Computed values

compound  space group  theory  result
Mg2Pb2S3Se  Cmm2  LDA  cell volume 447.4 Å³; number of formula units Z 2; volume per atom 27.96 Å³
NbRu3  I4/mmm  r2SCAN+rVV10  volume of the unit cell (Z = 2) 116.0 Å³; volume per atom 14.50 Å³
CsO4OsRb  I-4  MACE-MPA-0 (machine-learned potential)  volume of the conventional unit cell (14 atoms) 388.6 Å³; volume per atom 27.76 Å³
Ag8HfIn7Se8Te8  C2  r2SCAN+rVV10  volume of the conventional unit cell 1954 Å³; number of atoms in the cell 64